Computed values

compound  space group  system  measured  method  remark  ΔE_f [eV per atom]
LaSeO  Cmce  -  -  AM05  doubtful: it includes the strain energy of another functional's geometry  -2.55
MgAl2GeN4  I-42m  -  -  DFT-r2SCAN  -  -1.15
Au10NbTa  C2/m  -  -  DFT (LDA)  doubtful: it includes the strain energy of another functional's geometry  0.03
Zn5Rh6Cr  Cmmm  -  -  DFT-r2SCAN  -  -0.41
Pt4TiZr2Hf  Cm  -  -  DFT-r2SCAN  -  -1.14
Zr6Ge2Al  P-62m  -  -  r2SCAN-L  -  -0.57
Ho(CH3ON)2(HCO2)3  C2  -  -  DFT-r2SCAN  -  -1.07
rock-salt strontium sulfide  Fm-3m  -  formation enthalpy = -113.1 kcal/mol (298 K)  DFT-PBE  -  -2.17
ZrGeTe4  Cmc21  -  -  r2SCAN+D4  -  -0.60
ZnSnxSi1−xP2 (x = 0.75)  I-42d  random solid solution  -  DFT-r2SCAN  -  -0.29
Ni9Fe2Cr  P4/mmm  -  -  DFT-r2SCAN  -  -0.08
SnNi2Dy2  P4/mbm  -  -  DFT-r2SCAN  -  -0.61
Ga5Au2Sr  Immm  -  -  DFT-r2SCAN  -  -0.39
TiZr4NbN6  P4mm  -  -  r2SCAN+D3(BJ)-ATM  -  -1.84
BeLiKF4  P63  -  -  DFT-r2SCAN  -  -3.33
Mo8WNb3  Immm  -  -  DFT-r2SCAN  -  -0.10